BaGe2O5 (Cmce), interstitial H, in the growth that favours it most by r²SCAN with HSE06 band edges (remark: further charges may be stable) => defect formation energy at mid-gap -0.44 eV
LiCuCO3 (P21/c), N on O's site, site 4e at 0.14 -0.0 0.32, in the growth that favours it most by r²SCAN with HSE06 band edges (remark: further charges may be stable) => defect formation energy at mid-gap 1.78 eV
BiSe$_{2}$ (bismuth diselenide) (C2/m), hydrogen interstitial, in the growth regime where the defect forms most readily by r²SCAN+rVV10 with HSE06 band edges => defect formation energy at mid-gap 0.94 eV
SrCaP$_{2}$ (strontium calcium phosphide) (P-62m), hydrogen interstitial, in the growth regime where the defect forms most readily by r²SCAN+rVV10 with HSE06 band edges => defect formation energy at mid-gap 0.63 eV
Cd$_{2}$SeS (P-4m2), indium at the cadmium position, in the growth regime where the defect forms most readily by r²SCAN+rVV10 with HSE06 band edges => defect formation energy at mid-gap -0.51 eV
ZnGa2S4 (P-42m), Ga on Zn's site, in the growth that favours it most by r²SCAN with HSE06 band edges (remark: further charges may be stable) => defect formation energy at mid-gap -0.25 eV
olivine-type Mg$_{2}$SiS$_{4}$, vacant silicon site, in the growth regime where the defect forms most readily by r²SCAN with HSE06 band edges (remark: further charges may be stable) => defect formation energy at mid-gap 2.37 eV
wurtzite-stannite copper cadmium tin sulfide, magnesium at the copper position, in the growth regime where the defect forms most readily by r²SCAN with HSE06 band edges => defect formation energy at mid-gap 0.36 eV
cuspidine-type Pr$_{4}$Ga$_{2}$O$_{9}$, nitrogen at the oxygen position, site 4e, (x, y, z) = (0.07, 0.75, 0.89), μ limit with the lowest defect E$_{form}$ by r²SCAN with HSE06 band edges => defect formation energy at mid-gap 2.15 eV
SrY$_{2}$O$_{4}$ (strontium yttrium oxide) (Cmcm), yttrium on the strontium site, in the growth regime where the defect forms most readily by r²SCAN with HSE06 band edges => defect formation energy at mid-gap -1.35 eV
CaAl2Si2-type BaCd2As2 (P-3m1), Ba vacancy, in the growth that favours it most by r²SCAN+rVV10 with HSE06 band edges => defect formation energy at mid-gap 0.67 eV
Ag$_{2}$InGaS$_{4}$ (silver indium gallium sulfide) (I-4), nitrogen at the sulfur position, in the growth regime where the defect forms most readily by r²SCAN with HSE06 band edges => defect formation energy at mid-gap 3.15 eV